Simulation summary

Crystal; Space group; System; Method; Remark; Highest zone-center phonon frequency [cm-1]
Sc2Sn; P6_3/mmc, #194; -; vdW-DF-cx; without LO-TO splitting; 243
rhombohedral BaCeO3; R-3c; -; DFT (r2SCAN); "has imaginary modes; without LO-TO splitting"; 679
Ti3Si4C7; R3m, #160; biaxially strained by -1% in the (10-10) plane; DFT (PBEsol); without LO-TO splitting; 863
Cu3Sn; I4/mmm, #139; -; DFT (PBEsol); without LO-TO splitting; 208
K2NiF4-type Ca2GeO4; -; -; DFT (r2SCAN); without LO-TO splitting; 728
Y2AuO4; I4/mmm, #139; -; DFT (r2SCAN); "has imaginary modes; without LO-TO splitting"; 711
Li2HgSiSe4; I-4, #82; -; DFT (r2SCAN); without LO-TO splitting; 407
Ga6P2AsSb3; P3m1, #156; uniaxial [0001] strain of +3.6%; DFT (r2SCAN); without LO-TO splitting; 336
2H-CrS2; -; [11-20], [0001] shear strain component = +1.8%; r2SCAN+D3(BJ); without LO-TO splitting; 523
Rb2(OH)Br; P2_1/m, #11; -; r2SCAN+rVV10; without LO-TO splitting; 3751
Y2ZnPd3; R-3m; -; DFT (PBEsol); without LO-TO splitting; 264
ZrNi5; Cmmm, #65; -; EAM (force field); without LO-TO splitting; 315